Simulation summary

crystal  method  W_sep [J m-2]  shortest interatomic distance across the interface [Å]  interface dipole potential [eV]
SrN2O6(111) on top of indium monoselenide (0001) (P-6m2)  r2SCAN+rVV10  0.168  3.21  -0.00861